Computed values

With PBEsol, we obtain for Cr2PtCu (P4/mmm) a net spin moment of 0.00 μ_B/atom.

Calculations on Ni2SbAsO8 (Imm2) with HSE06 yield a net spin moment of 0.17 μ_B/atom.

With r²SCAN+U, we obtain for Gd3CuO6 (Ia-3) a net spin moment of 1.90 μ_B/atom.

With vdW-DF-cx, we obtain for Th2C (R-3m) a net spin moment of 0.00 μ_B/atom.

Calculations on K2Pt4As2P (I-4m2) with r²SCAN yield a net spin moment of 0.00 μ_B/atom.

Calculations on CsPb2PuO6 (R3) with r²SCAN yield a net spin moment of 0.00 μ_B/atom.

Calculations on Y2CoSe (Cmcm) with r²SCAN yield a net spin moment of 0.00 μ_B/atom.

With r²SCAN+rVV10, we obtain for AgGa2 (P4/mmm) a net spin moment of 0.00 μ_B/atom.

Calculations on PbSn2 (C2/m) with r²SCAN yield a net spin moment of 0.00 μ_B/atom.

Calculations on Mn5Si3O12 (Ia-3d) with RPBE yield a net spin moment of 0.15 μ_B/atom.

With r²SCAN, we obtain for Zr3Ni12In (P4/mmm) a net spin moment of 0.00 μ_B/atom.

Calculations on Y2(SO4)3 (R-3c) with r²SCAN yield a net spin moment of 0.00 μ_B/atom.

With PBEsol, we obtain for MnSO4 (Cmcm) (-2.4% biaxial strain in the (001) plane) a net spin moment of 0.83 μ_B/atom.

Calculations on CuRuO5 (Cmcm) with r²SCAN+rVV10 yield a net spin moment of 0.00 μ_B/atom.

With r²SCAN, we obtain for double perovskite Ba2YbRuO6 a net spin moment of 0.00 μ_B/atom.

Calculations on PmAl3 (R-3m) with r²SCAN (remark: 4f moments left out) yield a net spin moment of 0.00 μ_B/atom.

With r²SCAN+U+rVV10, we obtain for Li4VBr6F (Cm) a net spin moment of 0.00 μ_B/atom.

Calculations on Cu2RuWO6 (Pc) with r²SCAN yield a net spin moment of 0.20 μ_B/atom.

Calculations on K2Pt3US6 (Fmmm) with r²SCAN yield a net spin moment of 0.17 μ_B/atom.

With PBEsol+SOC, we obtain for MgCo4Zn3 (P4/mmm) a net spin moment of 0.65 μ_B/atom.

Calculations on Ca2NiIrSn2 (Ibam) with r²SCAN yield a net spin moment of 0.07 μ_B/atom.

With r²SCAN+rVV10, we obtain for a sheet of OsReO6 (+0.8% biaxial strain in its plane) a net spin moment of 0.15 μ_B/atom.

Calculations on Pd3Au2 (P2_1/m) with r²SCAN yield a net spin moment of 0.08 μ_B/atom.

With r²SCAN, we obtain for ThFeCoAl (Pmma) a net spin moment of 0.92 μ_B/atom.

With r²SCAN, we obtain for Sr2Co2Ge2N (C2/m) a net spin moment of 0.00 μ_B/atom.

With r²SCAN, we obtain for MoPt9In2 (P4/mmm) a net spin moment of 0.00 μ_B/atom.

Calculations on Ba4PuN5 (I4) with r²SCAN yield a net spin moment of 0.00 μ_B/atom.

With r²SCAN+rVV10, we obtain for CeAgI6 (P-1) a net spin moment of 0.00 μ_B/atom.

With r²SCAN, we obtain for MgPd2 (I4/mmm) a net spin moment of 0.00 μ_B/atom.

With PBEsol, we obtain for Na2MnI5Br (I4mm) a net spin moment of 0.34 μ_B/atom.

Calculations on Cs2PbNiCl6 (Fm-3m) with r²SCAN+U+rVV10 yield a net spin moment of 0.00 μ_B/atom.

Calculations on Ba2NBr (R-3m) with r²SCAN yield a net spin moment of 0.00 μ_B/atom.